Simulation summary

Task: estimate the PBEsol result for cubic RePd12 (Im-3, cubic).
Answer: volume of the unit cell (26 atoms) 391.9 Å³

Task: estimate the PET-OMat-S (machine-learned potential) result for tetragonal Al5MoRh4 (P4/mmm, tetragonal).
Answer: volume of the conventional unit cell 138.7 Å³ and number of formula units Z 1

Task: estimate the PET-OMAD-S (machine-learned potential) result for rock-salt LaAs (Fm-3m, cubic).
Answer: volume of the unit cell (Z = 4) 231.3 Å³

Task: estimate the PBEsol result for orthorhombic Al8N2P4SbAs (Amm2, orthorhombic).
Answer: unit cell volume 588.2 Å³, number of atoms in the cell 32 and volume per atom 18.38 Å³

Task: estimate the PBEsol result for AsTe3 (R3m).
Answer: unit-cell volume (hexagonal axes, Z = 3) 329.7 Å³

Task: estimate the PBEsol result for monoclinic AgCdGaTe3 (Cc, monoclinic).
Answer: conventional cell volume 751.9 Å³ and number of atoms in the cell 24

Task: estimate the vdW-DF-cx result for trigonal Cr2N (P-31m, trigonal).
Answer: volume of the conventional unit cell (9 atoms) 84.69 Å³

Q: What does rev-vdW-DF2 give for W2VTaS8 (Imm2)?
A: The unit-cell volume (Z = 2) is 435.1 Å³.

Task: estimate the PET-MAD-S 1.6 (machine-learned potential) result for orthorhombic MgLi2SiS4 (Aem2, orthorhombic).
Answer: volume of the conventional unit cell 657.4 Å³, number of atoms in the cell 32 and volume per atom 20.54 Å³

Q: What does PBE+U give for tetragonal RbCo2Ta3O10 (P4/mmm, tetragonal)?
A: The cell volume is 234.4 Å³, the number of atoms in the cell is 16 and the volume per atom is 14.65 Å³.

Q: What does HSE06 give for tetragonal BeNa2SiSe4 (I-4, tetragonal)?
A: The conventional cell volume (16 atoms) is 376.9 Å³ and the volume per atom is 23.56 Å³.

Task: estimate the r2SCANh result for orthorhombic LiGaSSe (I212121, orthorhombic).
Answer: unit cell volume (16 atoms) 343.5 Å³